First-principles data

We ran optB88-vdW on ZrTiSi4 (F222) and found that its conventional cell volume is 377.6 Å³ and its number of atoms in the cell is 24.
When ZnAlAsSe (R3m) is calculated with HSE06+D3, the conventional cell volume (hexagonal axes, Z = 3) is 265.3 Å³.
We ran EAM (force field) on Ag$_3$Cu$_3$Al (R3m) and found that its conventional cell volume (hexagonal axes) is 317.6 Å³ and its number of formula units Z is 3.
We ran r2SCAN on ScZr2Ge3 (Cmcm) and found that its conventional cell volume is 452.6 Å³ and its number of atoms in the cell is 24.
We ran r2SCAN+rVV10 on ScVWO$_7$ (P$\bar{1}$) and found that its conventional cell volume (80 atoms) is 1007 Å³.
We ran r2SCAN+rVV10 on Na$_2$VS$_2$F (P$\bar{3}$m1) and found that its conventional cell volume (Z = 1) is 95.58 Å³.
We ran PBE on Sn$_4$GeC$_3$ (P$\bar{4}$3m) and found that its conventional cell volume is 154.6 Å³ and its number of formula units Z is 1.
When Cs$_3$Ni$_2$I$_7$ (Pmm2) is calculated with r2SCAN+rVV10, the conventional cell volume (12 atoms) is 549.7 Å³.
We ran LDA on AlNi$_4$Sb (F$\bar{4}$3m) and found that its conventional cell volume (Z = 4) is 296.9 Å³ and its volume per atom is 12.37 Å³.
We ran r2SCAN+rVV10 on Cs$_3$Pb$_2$PaS$_6$ (C2/m) and found that its conventional cell volume is 741.8 Å³ and its number of formula units Z is 2.
We ran HSE06 on Lu$_2$MoO$_6$ (C2/c) and found that its conventional cell volume is 884.9 Å³, its number of formula units Z is 8 and its volume per atom is 12.29 Å³.
When cubic double perovskite Sr$_2$MgWO$_6$ is calculated with AM05, the conventional cell volume is 496.0 Å³, the number of atoms in the cell is 40 and the volume per atom is 12.40 Å³.
When LuPb2 (I4/mmm) is calculated with r2SCAN+SOC, the conventional cell volume (6 atoms) is 166.7 Å³ and the volume per atom is 27.78 Å³.
When Ca2AgInS4 (Cm) is calculated with PET-OMAD-S (machine-learned potential), the conventional cell volume (Z = 2) is 414.8 Å³ and the volume per atom is 25.92 Å³.
We ran PBE on Gd$_2$PdZn (Fm$\bar{3}$m) and found that its conventional cell volume (16 atoms) is 367.5 Å³ and its volume per atom is 22.97 Å³.
We ran r2SCAN on Mn3Co4Pd (Amm2) and found that its conventional cell volume (Z = 2) is 201.1 Å³.
We ran rigid-ion Morse (force field) on Al2O3 (Pbcn) and found that its conventional cell volume (Z = 4) is 163.7 Å³ and its volume per atom is 8.186 Å³.
We ran HISS on SrRu2GeAs (I4mm) and found that its conventional cell volume is 188.0 Å³, its number of atoms in the cell is 10 and its volume per atom is 18.80 Å³.
When ordered Rb$_{1.5}$K$_{0.5}$ZnPb (Pm) is calculated with PBEsol, the conventional cell volume (8 atoms) is 306.3 Å³.
When Sr$_2$PtSe (P4/mmm) is calculated with r2SCAN, the conventional cell volume is 119.9 Å³ and the number of atoms in the cell is 4.
We ran revPBE on Sr (Fm-3m) and found that its conventional cell volume is 230.1 Å³ and its number of atoms in the cell is 4.
When LaZn$_3$O$_4$ (P$\bar{4}$3m) is calculated with r2SCAN, the conventional cell volume is 114.9 Å³ and the number of formula units Z is 1.
We ran r2SCAN+SOC on YHfZn$_4$ (P4/mmm) and found that its conventional cell volume is 105.9 Å³ and its number of formula units Z is 1.
When T′-La$_2$CuO$_4$ is calculated with PBE, the conventional cell volume is 207.5 Å³ and the number of formula units Z is 2.
We ran PET-MAD-S 1.6 (machine-learned potential) on Sc$_2$RuIn (P4/mmm) and found that its conventional cell volume (Z = 1) is 76.85 Å³.
When sulvanite Cu$_3$TaTe$_4$ is calculated with HSE06, the conventional cell volume (Z = 1) is 218.8 Å³ and the volume per atom is 27.35 Å³.
We ran MACE-MPA-0 (machine-learned potential) on LaPb (Pm-3m) and found that its conventional cell volume (2 atoms) is 66.14 Å³.
We ran r2SCAN+SOC on Sr$_2$PtAuN (P4/mmm) and found that its conventional cell volume is 111.1 Å³, its number of atoms in the cell is 5 and its volume per atom is 22.23 Å³.
We ran MACE-MPA-0 (machine-learned potential) on K$_2$NaVO$_8$ (I$\bar{4}$2m) (remark: doubtful: it relaxed to a cell whose proportions differ from the given one's by over 8%) and found that its conventional cell volume is 355.0 Å³ and its number of formula units Z is 2.
When NbMoAuAl$_5$ (Pmm2) is calculated with r2SCAN+SOC, the conventional cell volume is 124.4 Å³ and the number of formula units Z is 1.
We ran PET-MAD-S 1.6 (machine-learned potential) on In3AlN4 (Pm) and found that its conventional cell volume is 113.0 Å³ and its number of atoms in the cell is 8.
We ran PET-OMAD-S (machine-learned potential) on YPt$_5$ (P6/mmm) and found that its conventional cell volume (6 atoms) is 106.1 Å³.